Simulation summary

Formula; Symmetry; Case; Theory; Remark; Highest stable charge state [e]
HfZrO4; Pc; Al on Hf's site next to Ti on Hf's site, an ordered alloy; HSE06; "Al_Hf–Ti_Hf(+1) can rearrange into a lower defect; Al_Hf–Ti_Hf can rearrange into a lower defect; the host may rearrange around Al_Hf–Ti_Hf(+1); shallow levels aren't counted"; 1